Compound	Space group	Functional	Minimum optical phonon frequency ω_min at the Γ point (imaginary modes negative) [cm-1]
Fe5Sn	P4/mmm	HSE06 hybrid DFT	96.79